First-principles data

| Compound | Space group | Method | Mean surface energy of the equilibrium shape [J/m²] | Share of the equilibrium shape on its main form of face [%] | Flatness of the equilibrium shape | Elongation of the equilibrium shape | Sphericity of the equilibrium shape | Formation energy of a 5 nm particle [eV per atom] |
|---|---|---|---|---|---|---|---|---|
| CuZn₂InSe₄ | I4̄2m, tetragonal | r²SCAN | 0.44 | 57 | 1 | 1.05 | 0.921 | -0.615 |
| Lu₂YC | P3m1, trigonal | r2SCAN+D4 | 1.28 | 32 | 1.15 | 1 | 0.93 | -0.106 |
| KUSe₄ | C2/m, monoclinic | r2SCAN+rVV10 | 0.41 | 32 | 1.15 | 1.41 | 0.87 | -1.091 |
| Hg₂SeS | P3₁21, trigonal | r2SCAN+rVV10 | 0.35 | 47 | 1 | 1.34 | 0.91 | -0.170 |
| CsInS2 | I4/mcm | r2SCAN+rVV10 | 0.35 | 42 | 1 | 1.83 | 0.90 | -1.067 |
| Sr₄PtO₆ | R3̄c, rhombohedral | r²SCAN | 1.08 | 53 | 1 | 1.51 | 0.92 | -2.358 |